formula; space group; case; functional; remark; result
copper gallium diselenide (110) covered by cubic zinc sulfide (110); -; -; r2SCAN+rVV10 with HSE06 band edges; -; "valence band offset ΔE_v (positive if lower in CuGaSe2) -1.26 eV; conduction band offset ΔE_c (positive if lower in CuGaSe2) 0.784 eV"
C3 O2 Zr6; C2/m; neutral missing Zr atom (site 2 of 2), relative to the pure elements, supercell of 33 atoms; HSE06; doubtful: it includes the strain energy of another functional's geometry; defect formation enthalpy ΔH_f 4.14 eV
C2 Dy1 K1 O6; C2/c; (11-1) facet, outermost layer O (out of CO2), subsurface CO (out of CO2) and K; r²SCAN; 4f levels left out; "occupied surface-state level above the bulk VBM 0.92 eV; scalar surface stress ½ Tr f (positive if tensile) 0.4 N/m"
triclinic NbS3; -; -; r2SCAN+rVV10; -; "elastic tensor component C24 -0.5 GPa; elastic tensor component C25 0.9 GPa; elastic tensor component C26 -0.2 GPa; elastic tensor component C34 1.0 GPa; elastic tensor component C35 1.6 GPa; elastic tensor component C36 0.0 GPa"
Ca2 F8 Ge1; C2/m; -; PBEsol; -; electron effective mass 0.76 m_0
I7 Nb3 Te1; P3m1; negative charge carriers (e⁻); HSE06 + SOC; -; "Seebeck coefficient (1e+18 cm⁻³ doping, 300 K) -534 μV K⁻¹; Seebeck coefficient (1e+19 cm⁻³ doping, 300 K) -339 μV K⁻¹; Seebeck coefficient (1e+20 cm⁻³ doping, 300 K) -171 μV K⁻¹; Seebeck coefficient (1e+21 cm⁻³ doping, 300 K) -58 μV K⁻¹"
ordered Rb0.5K1.5NaAs; P3m1; neutral interstitial H atom, calculated in a cell of 32 atoms; HSE06; doubtful; total magnetic moment per cell 1 Bohr magnetons
Sr3AlSn3; C2/m; -; r²SCAN; -; "average Bader volume of Sr 22.2 Å3; average Bader volume of Al 20.7 Å3; average Bader volume of Sn 45.3 Å3"
As1 Au1 Ba2; R3m; -; PBEsol; -; V/N 36.1 Å³ per atom
As2 Ga7 P3 Sb2; R3m; +3.6% shear deformation between [11-20] and [0001]; r²SCAN; -; wavenumber of the lowest-lying optical phonon at the Brillouin zone centre (negative if imaginary) 32.82 cm^-1
C1 Fe1 Ge1 Mn2; C2/m; -; r²SCAN; -; "partial DOS of Mn 3d states at E_F per eV and Mn atom 0.52; partial DOS of Fe 3d states at E_F per eV and Fe atom 0.31; partial DOS of Ge 4s states at E_F per eV and Ge atom 0.037; partial DOS of Ge 4p states at E_F per eV and Ge atom 0.24; partial DOS of C 2p states at E_F per eV and C atom 0.11"
Al3 Rh1 Zn1; P21/c; -; r²SCAN; -; "EFG V_zz (Rh) -3.13 ×10²¹ V/m²; asymmetry parameter of the electric field gradient at Rh 0.01; EFG V_zz (Zn) 2.61 ×10²¹ V/m²; asymmetry parameter of the electric field gradient at Zn 0.89; absolute value of eQV_zz/h at the zinc nucleus 7.69 MHz; highest Zn NQR frequency 2.07 MHz"
V3 W1; R-3m; (02-21) facet; PBEsol; -; surface energy per unit area 2.91 J/m2
Ge2 W1 Zr2; P4/mbm; Zr-site Nb, 1-in-12 replacement; r²SCAN; -; electronic density of states near the Fermi level (within about 0.4 eV) 0.348 states/eV per atom
Ga1 Ti2; P63/mmc; -; HSEsol; -; spin moment per Ti atom 1.26 Bohr magnetons
Br7 K1; Cmcm; -; HSE06; -; "calculated minimum direct band gap 2.17 eV; calculated band gap in the presence of spin-orbit coupling 2.11 eV"
Au2 Pd1 Ti2; Cmcm; -; r²SCAN; -; "distance between the nearest titanium and palladium atoms 2.74 Å; distance between the nearest titanium and gold atoms 2.77 Å"
Br6 Li2 Po1; P-31m; -; r2SCAN+rVV10; -; "exfoliation energy 11.4 meV/Å²; exfoliation energy E_exf 51 meV/atom; E_exf (lower-energy stacking) 11.6 meV/Å²"
Cr1 O6 Os1 Rb1; P312; -; r²SCAN; -; "absolute value of eQV_zz/h at the chromium nucleus 1.58 MHz; highest Cr NQR frequency 0.840 MHz; EFG V_zz (O) 3.83 ×10²¹ V/m²; asymmetry parameter of the electric field gradient at O 0.25; absolute value of eQV_zz/h at the oxygen nucleus 2.37 MHz; highest O NQR frequency 0.703 MHz"
Cr1 Hf2 V3; R-3m; -; r²SCAN; -; "CIELAB lightness L* 83; a* (CIELAB colour) 0.00; b* 5; metric chroma C*_ab 5"
Ru3 Ta1; I4/mmm; -; r²SCAN; -; "resistivity ρ_a at T = 300 K 20 μΩ-cm; resistivity ρ_c at T = 300 K 26 μΩ-cm"
Ag1 Zn2 Zr3; P4/mmm; -; r²SCAN; -; wavenumber of the lowest-lying optical phonon at the Brillouin zone centre (negative if imaginary) 80.56 cm^-1
La3AlSn3; C2/m; -; r²SCAN; -; "worst-axis ρ_0λ 54.7 ×10⁻¹⁶ Ω m²; transport spin polarization -1 %"
Co1 Si2 Ta5; I4/mcm; -; r²SCAN; -; "largest atom-resolved magnetic moment 1.59 Bohr magnetons; saturation magnetization 0.00 T; absolute spin polarisation at the Fermi level 0.00 %; lowest energy among non-FM spin configurations, referenced to FM -9 meV per magnetic atom"
Mn1 Na2 Nb2 O5; R3m; -; r2SCAN+U; -; "E(trial's own order) − E(lowest order found, collinear or not) 24.0 meV per magnetic atom; non-collinear energy gain ΔE at fixed cell and atomic positions 35.8 meV per magnetic atom; angle between the closest noncollinear magnetic moments 120 °; stabilisation energy of non-collinear magnetic order with respect to the lowest-energy collinear order 24.0 meV per magnetic atom; noncoplanar energy gain ΔE vs. the lowest collinear or coplanar spin arrangement 0.0 meV per magnetic atom; stabilization energy of the lowest collinear or noncollinear state relative to the ferromagnet 281 meV per magnetic atom"
Ga2 Se2 Te1; I41md; under biaxial strain of +0.5% in the (100) plane; MACE-MPA-0 (machine-learned potential); -; "total energy per atom referenced to zero strain 0.252 meV/atom; ⟨σ_∥⟩ (tension positive) 0.268 GPa"
SrFeGaP; P4/nmm; -; r²SCAN; -; net magnetic moment μ 0.00 μB per atom
Al1 Bi1 O3; R-3c; -; r²SCAN; -; "per-atom electron population of the occupied Bi(6s) states 1.8; occupied Bi 6s band centre relative to the VBM -8.45 eV; per-atom electron population of the occupied Bi(6p) states 1.2; occupied Bi 6p band centre relative to the VBM -4.01 eV; per-atom electron population of the occupied Al(3p) states 0.7; occupied Al 3p band centre relative to the VBM -4.85 eV"
N in place of Si at the interface of Er3Si5(11-21) on Si(001); -; 1.69×10¹⁴ per cm²; r²SCAN; "another sort of site lies lower; a lone dopant may differ; an idealized interface; this method failed its lab check"; change in n-type Schottky barrier height (doped − undoped) -0.03 eV
Nb2 Se1; C2/m; -; r²SCAN; -; "elastic tensor component C11 195 GPa; elastic tensor component C12 76.5 GPa; elastic tensor component C13 95.3 GPa; elastic tensor component C22 235 GPa; elastic tensor component C23 87.3 GPa; elastic tensor component C33 208 GPa"
Co2 Ni1 V1; P4/mmm; -; r²SCAN; -; "EFG V_zz (V) -0.02 ×10²¹ V/m²; EFG V_zz (Co) -1.70 ×10²¹ V/m²; asymmetry parameter of the electric field gradient at Co 0.22; absolute value of eQV_zz/h at the cobalt nucleus 17.2 MHz; highest Co NQR frequency 3.67 MHz; EFG V_zz (Ni) -1.57 ×10²¹ V/m²"
Al2 Li3 Mn1 O6; P-1; -; r2SCAN+U; -; net magnetic moment μ 0.33 μB per atom